DFT results

[r²SCAN, of the electrons alone, at long wavelengths] orthorhombic BiCd2O6P [Pna2_1, orthorhombic]: refractive index n = 1.951, birefringence magnitude = 0.138
[VASP (PBE+U)] Ag(100)-supported MnO/MnO bilayer (MnO outermost): Φ = 4.07 eV, E_order = -19.5 meV, 2D stress of the film = -7.03 N/m, W_sep = 0.860 J m⁻²
[Boltzmann equation in PET-MAD, on a structure that the potential relaxed and DFT didn't] K2PdF4 [C2/m], temperature: 300: relative coherence contribution to the lattice thermal conductivity at room temperature (BTE, machine-learned potential) = 12 %, fraction of the scattering of heat-carrying phonons arising from four-phonon (4ph) processes at room temperature in a Boltzmann transport calculation with a machine learning interatomic potential (MLIP) = 16 %, phonon mean free path at 50% cumulative lattice thermal conductivity at room temperature (BTE, machine-learning potential) = 10.1 nm
[DFT-PBEsol] α-Sn, under 4 GPa pressure: near-Fermi-level density of states (DOS, window half-width ≈ 0.2 eV) = 0.038 states/eV per atom, Hill shear modulus = 22.53 GPa, Young's modulus E in the Hill approximation = 60.13 GPa, C11 = 81.13 GPa, C12 = 50.29 GPa, C44 = 29.05 GPa; vs lab value: Sn (Fd-3m) at ambient pressure: C11 = 69 GPa (semiconducting form), C12 = 29.3 GPa (semiconducting form); Sn (I41/amd) at ambient pressure: Young's modulus = 55 GPa (polycrystal, rolled); Sn (gray tin, Fd-3m) at ambient pressure: C44 = 36.2 GPa; Sn (β (tetragonal), I41/amd) at ambient pressure: shear modulus = 20.6 GPa
[r²SCAN+rVV10, averaged at 300 K] orthorhombic Ag5Cl2S4V [Amm2, orthorhombic]: mean hole effective mass mh* = 0.71 m_0
[DFT-PBEsol] trigonal C2MoTa [P-3m1, trigonal]: near-Fermi-level density of states (DOS, window half-width ≈ 0.2 eV) = 0.561 states/eV per atom, avg. Fermi velocity vF = 3.946 10⁵ m/s, Hill shear modulus = 203.0 GPa, Young's modulus E in the Hill approximation = 506.7 GPa, C11 = 539.3 GPa, C12 = 149.2 GPa
[DFT-PBEsol] trigonal GaN3Sc2 [P-3m1, trigonal], -1.6% uniaxial strain parallel to [11-20]: mean transverse strain ε_trans = 0.439 %
[PET-OMAD-S (machine-learned potential)] Ni2In-type Mg2Sn: softest optical mode frequency at q = 0 (negative if unstable) = 56.03 cm^-1
[DFT-PBEsol] K3AuO [Pm-3m], -1.5% biaxial strain in the (001) plane, other dimensions held: calculated band gap = 0.41 eV
[r²SCAN+rVV10] tetragonal Cl4Cs2Pd [P4/mmm, tetragonal]: mass density = 3.39 g/cc, cohesive energy per atom = 3.30 eV atom⁻¹; vs lab value: density = 3.39 g/cm³ (tetragonal)
[VASP (PBEsol with hybrid band edges)] 10^20 cm⁻³ Mg-doped GaSe from growth at 600 °C and anion share 0.8: log10 of the hole concentration in cm⁻³ = 14.54, acceptor energy level = 0.225 eV, common logarithm of the compensating charge per cubic centimetre = 19.79
[PET-OMat-S (machine-learned potential)] hexagonal S2ScTa [P-6m2, hexagonal]: softest optical mode frequency at q = 0 (negative if unstable) = -58.23 cm^-1
[DFT-r2SCAN] hcp Re [P6_3/mmc, hexagonal], under biaxial strain of +1.5% in the (10-10) plane: near-Fermi-level density of states (DOS, window half-width ≈ 0.2 eV) = 0.751 states/eV per atom, directionally averaged bare plasma frequency = 7.561 eV, ρ0λ averaged over transport directions = 6.136 10⁻¹⁶ Ω m², strain energy = 13.89 meV atom⁻¹, average in-plane stress (tensile positive) = 9.992 GPa
[DFT-r2SCAN] BaPdGe3 [I4mm]: mass density = 7.03 g/cc, E_hull (compound itself excluded from the hull) = -37 meV atom⁻¹, cohesive energy per atom = 4.14 eV atom⁻¹, electronic DOS g(EF) = 0.35 per eV per atom
[r²SCAN+rVV10] monoclinic AgTe [P2_1/c, monoclinic]: lowest optical phonon frequency ω_opt(Γ) = -12 cm^-1, highest Γ-point phonon frequency including LO–TO splitting = 165 cm^-1
[DFT-PBEsol] zinc-blende SZn: K0 = 79 GPa; vs lab value: bulk modulus = 78 GPa (cubic, polycrystal, 293 K, isotropic average from single-crystal data)